Calculated properties

| formula | space group | functional | colour CIELAB (L*) | colour CIELAB (a*) | colour CIELAB (b*) | colour CIELAB (C*) |
|---|---|---|---|---|---|---|
| PdAg2Au4 | Cmmm | r2SCAN meta-GGA | 84 | 0.00 | 10 | 10 |
| neodymium cobalt boride Nd3Co13B2 | P6/mmm | r2SCAN meta-GGA | 80 | 1 | 0.00 | 1 |